DFT results

compound & space group & system & functional & remark & result \\
\hline
RhAu$_{2}$Zn$_{4}$ & I4/mmm & - & sX-LDA & - & near-Fermi-level density of states (DOS, window half-width ≈ 0.2 eV) 0.206 states/eV per atom \\
MoNiAl$_{2}$ & P4/mmm & - & DFT-PBEsol & - & near-Fermi-level density of states (DOS, window half-width ≈ 0.2 eV) 0.636 states/eV per atom; mean carrier speed at the Fermi energy 2.519 10⁵ m/s; VRH Poisson's ratio 0.301; polycrystalline P-wave velocity 6.662 km s⁻¹; speed of sound (shear waves, polycrystal) 3.555 km s⁻¹; Debye temperature (elastic) 497.8 K \\
Sc$_{6}$In$_{2}$CN & P4/mmm & +2.25% shear, axes [110] and [001] & DFT-PBEsol & - & near-Fermi-level density of states (DOS, window half-width ≈ 0.2 eV) 0.377 states/eV per atom; strain energy 2.424 meV per atom; shearing stress 1.946 GPa \\
NbV$_{2}$RuN$_{4}$ & P3m1 & - & DFT-HSE06 & - & near-Fermi-level density of states (DOS, window half-width ≈ 0.2 eV) 0.442 states/eV per atom \\
Co$_{2}$PtNi$_{2}$(001) slab & C2/m & 12.1 Å thick layer & DFT-HSE06 & doubtful: the run may have ended in a false, metastable or unconverged electronic or spin state & near-Fermi-level density of states (DOS, window half-width ≈ 0.2 eV) 0.255 states/eV per atom; spin polarisation in the vicinity of the Fermi level -18.48 %; maximum local spin moment 2.240 Bohr magnetons \\
molybdenum mononitride & P6$_{3}$/mmc & biaxially strained by +1.2% in the (10$\bar{1}$0) plane & LAK & - & near-Fermi-level density of states (DOS, window half-width ≈ 0.2 eV) 0.352 states/eV per atom \\
Pt2Au3 & R-3m & -2% biaxial strain in the (0001) plane & DFT (LDA) & - & near-Fermi-level density of states (DOS, window half-width ≈ 0.2 eV) 0.446 states/eV per atom \\
AgAuS2 & C2/m & +2% uniaxial strain along [100] & LDA (VWN) & - & near-Fermi-level density of states (DOS, window half-width ≈ 0.2 eV) 0.119 states/eV per atom \\
Ru$_{5}$GeSi$_{4}$ & P4/mmm & - & r²SCAN+rVV10+SOC & - & near-Fermi-level density of states (DOS, window half-width ≈ 0.2 eV) 0.096 states/eV per atom \\
D022 VNi$_{3}$ & - & - & DFT (LDA) & - & near-Fermi-level density of states (DOS, window half-width ≈ 0.2 eV) 0.664 states/eV per atom; mean carrier speed at the Fermi energy 2.739 10⁵ m/s \\
TiMnIrRu & P4$_{2}$/mmc & - & r²SCAN+rVV10 & - & near-Fermi-level density of states (DOS, window half-width ≈ 0.2 eV) 0.461 states/eV per atom; spin polarisation in the vicinity of the Fermi level 73.77 %; maximum local spin moment 3.717 Bohr magnetons \\
Ca2Co3Au & R-3m & - & DFT-PBEsol & - & near-Fermi-level density of states (DOS, window half-width ≈ 0.2 eV) 0.826 states/eV per atom; spin polarisation in the vicinity of the Fermi level -55.27 %; maximum local spin moment 1.391 Bohr magnetons \\
TiCoAl$_{2}$ & P4/mmm & - & DFT (LDA) & - & near-Fermi-level density of states (DOS, window half-width ≈ 0.2 eV) 0.762 states/eV per atom; mean carrier speed at the Fermi energy 3.112 10⁵ m/s \\
TaNbCSe$_{2}$ & - & free-standing 2D crystal, bilayer, one layer rotated by 180°, Se directly above C & v2-sregTM & - & near-Fermi-level density of states (DOS, window half-width ≈ 0.2 eV) 0.230 states/eV per atom \\
MoMn$_{2}$Al & - & film with its surfaces parallel to the (110) planes, with a thickness of about 8 Å & DFT-PBEsol & - & near-Fermi-level density of states (DOS, window half-width ≈ 0.2 eV) 0.823 states/eV per atom; spin polarisation in the vicinity of the Fermi level -33.59 %; maximum local spin moment 1.934 Bohr magnetons \\
RuPt & Pmma & - & BEEF-vdW & - & near-Fermi-level density of states (DOS, window half-width ≈ 0.2 eV) 1.716 states/eV per atom; mean carrier speed at the Fermi energy 2.753 10⁵ m/s \\
PdIn$_{2}$ & I4/mcm & - & DFT (LDA) & doubtful & near-Fermi-level density of states (DOS, window half-width ≈ 0.2 eV) 0.363 states/eV per atom \\
Zr$_{2}$NbN$_{3}$ & Immm & - & SOGGA & - & near-Fermi-level density of states (DOS, window half-width ≈ 0.2 eV) 0.344 states/eV per atom \\
Cu8Ga & I4/mmm & - & DFT-r2SCAN & - & near-Fermi-level density of states (DOS, window half-width ≈ 0.2 eV) 0.310 states/eV per atom \\
nickel diselenide & C2/m & biaxially strained by +2.4% in the (001) plane & DFT-PBEsol & - & near-Fermi-level density of states (DOS, window half-width ≈ 0.2 eV) 0.547 states/eV per atom; strain energy 9.924 meV per atom; mean in-plane stress σ$_{∥}$ (positive = tensile) 3.743 GPa \\
YZnIn & P$\bar{6}$2m & - & AM05 & - & near-Fermi-level density of states (DOS, window half-width ≈ 0.2 eV) 0.170 states/eV per atom \\
TiMnSe$_{4}$ & C2/m & - & DFT-HSE06 & - & near-Fermi-level density of states (DOS, window half-width ≈ 0.2 eV) 0.206 states/eV per atom; spin polarisation in the vicinity of the Fermi level 75.15 %; maximum local spin moment 3.709 Bohr magnetons \\
ZrTi$_{2}$Nb$_{6}$(010) slab & C2/m & 6.9 Å thick layer & DFT-HSE06 & - & near-Fermi-level density of states (DOS, window half-width ≈ 0.2 eV) 0.968 states/eV per atom \\
FePd2Ni5 & I4/mmm & - & AM05 & - & near-Fermi-level density of states (DOS, window half-width ≈ 0.2 eV) 0.941 states/eV per atom; spin polarisation in the vicinity of the Fermi level -59.14 %; maximum local spin moment 2.839 Bohr magnetons \\
CaRhAsF & P4/nmm & - & DFT-r2SCAN & - & near-Fermi-level density of states (DOS, window half-width ≈ 0.2 eV) 0.466 states/eV per atom \\
LaIrZn & P$\bar{6}$m2 & - & SOGGA & - & near-Fermi-level density of states (DOS, window half-width ≈ 0.2 eV) 0.466 states/eV per atom; mean carrier speed at the Fermi energy 4.252 10⁵ m/s; elastic stiffness constant C$_{11}$ 152.2 GPa; elastic stiffness constant C$_{12}$ 151.8 GPa; elastic stiffness constant C$_{13}$ 70.06 GPa; elastic stiffness constant C$_{33}$ 108.1 GPa \\
PtCu$_{2}$ & - & film with its surfaces parallel to the (001) planes, with a thickness of about 11 Å & DFT-PBEsol & - & near-Fermi-level density of states (DOS, window half-width ≈ 0.2 eV) 0.480 states/eV per atom \\
Y$_{2}$ZnIn(110) slab & P4/mmm & 12.7 Å thick layer & vdW-DF-cx & - & near-Fermi-level density of states (DOS, window half-width ≈ 0.2 eV) 1.005 states/eV per atom \\
MnCoSn & I4mm & - & LDA (VWN) & - & near-Fermi-level density of states (DOS, window half-width ≈ 0.2 eV) 1.091 states/eV per atom; mean carrier speed at the Fermi energy 2.578 10⁵ m/s; spin polarisation in the vicinity of the Fermi level -47.48 %; maximum local spin moment 2.921 Bohr magnetons \\
NbMoW$_{5}$ & Cm & - & DFT-PBEsol & doubtful: it relaxed to a cell whose proportions differ from the given one's by over 8% & near-Fermi-level density of states (DOS, window half-width ≈ 0.2 eV) 0.416 states/eV per atom \\
C11b niobium disilicide & - & +6.75% shear, axes [100] and [001] & DFT-PBEsol & - & near-Fermi-level density of states (DOS, window half-width ≈ 0.2 eV) 0.330 states/eV per atom; mean carrier speed at the Fermi energy 6.487 10⁵ m/s; strain energy 37.97 meV per atom; shearing stress 12.55 GPa \\
Au$_{5}$Zn$_{4}$Ge & P4/mmm & - & rev-vdW-DF2 & - & near-Fermi-level density of states (DOS, window half-width ≈ 0.2 eV) 0.234 states/eV per atom \\